First-principles data

formula	symmetry	theory	result
calcium zirconate	R-3, rhombohedral	r²SCAN	mean onsite force constant of the calcium atoms 138 N/m; mean onsite force constant of the zirconium atoms 382 N/m; mean onsite force constant of the oxygen atoms 182 N/m
barium tetraphosphate	P-1, triclinic	r²SCAN	mean onsite force constant of the barium atoms 98 N/m; mean onsite force constant of the phosphorus atoms 1015 N/m; mean onsite force constant of the oxygen atoms 352 N/m